Computed values

r2SCAN with spin–orbit coupling run on RaB2H6 in No. 160 finished: SOC-induced valence-band spin splitting = 0.00 meV, magnitude of the conduction-band spin splitting = 130 meV
r2SCAN with spin–orbit coupling run on Na2Pb2InBr7 in Imm2 finished: SOC-induced valence-band spin splitting = 11 meV, valence-band spin-splitting coefficient α = 0.38 eV Å, magnitude of the conduction-band spin splitting = 24 meV
r2SCAN with spin–orbit coupling run on CdS2O7 in No. 14 finished: SOC-induced valence-band spin splitting = 0.00 meV, valence-band spin-splitting coefficient α = 0.00 eV Å, magnitude of the conduction-band spin splitting = 0.00 meV, spin-splitting coefficient α for conduction electrons = 0.00 eV Å
r2SCAN with spin–orbit coupling run on stishovite (SiO2) in P42/mnm finished: SOC-induced valence-band spin splitting = 0.00 meV, valence-band spin-splitting coefficient α = 0.00 eV Å, magnitude of the conduction-band spin splitting = 0.00 meV, spin-splitting coefficient α for conduction electrons = 0.00 eV Å
r2SCAN with spin–orbit coupling run on K2CsF3 in No. 164 finished: SOC-induced valence-band spin splitting = 0.00 meV, valence-band spin-splitting coefficient α = 0.00 eV Å, magnitude of the conduction-band spin splitting = 0.00 meV, spin-splitting coefficient α for conduction electrons = 0.00 eV Å
r2SCAN with spin–orbit coupling run on CsHgIBr2 in P21/m finished: SOC-induced valence-band spin splitting = 0.00 meV, valence-band spin-splitting coefficient α = 0.00 eV Å, magnitude of the conduction-band spin splitting = 0.00 meV, spin-splitting coefficient α for conduction electrons = 0.00 eV Å
r2SCAN with spin–orbit coupling run on NbCa2K3O6 in No. 12 finished: SOC-induced valence-band spin splitting = 0.00 meV, valence-band spin-splitting coefficient α = 0.00 eV Å, magnitude of the conduction-band spin splitting = 0.00 meV, spin-splitting coefficient α for conduction electrons = 0.00 eV Å
r2SCAN with spin–orbit coupling run on C6H6AgNO3S in No. 14 finished: SOC-induced valence-band spin splitting = 0.00 meV, valence-band spin-splitting coefficient α = 0.00 eV Å, magnitude of the conduction-band spin splitting = 0.00 meV, spin-splitting coefficient α for conduction electrons = 0.00 eV Å